formula & space group & method & remark & net magnetic moment [μB per formula unit] \\
\hline
Ni6PdAl & P4/mmm & DFT (r2SCAN) & - & 3.40 \\
K2AgSbBr6 & Fm-3m & r²SCAN+rVV10 & - & 0.00 \\
SrTlNiF6 & P-31c & PBE+U & - & 0.00 \\
Sr2TiSiO6 & Fm-3m & DFT (r2SCAN) & - & 0.00 \\
PbHfS3 & Pnma & DFT (r2SCAN) & - & 0.00 \\
USn3 & Pm-3m & LDA (VWN) & not the ground state; doubtful & 1.05 \\
YZrPd2 & Amm2 & DFT (r2SCAN) & - & 0.00 \\
Fe3Co4Pd5 & Pmmm & optB86b-vdW & another spin order may be lower & 17.46 \\
MoRuP & Pnma & DFT (r2SCAN) & - & 0.00 \\
Be2SeI2 & I-4m2 & DFT (r2SCAN) & - & 0.00 \\
RuGe4 & I4/mcm & DFT (r2SCAN) & - & 0.00 \\
L12 Fe3Ga & - & r²SCAN+SOC & - & 7.26 \\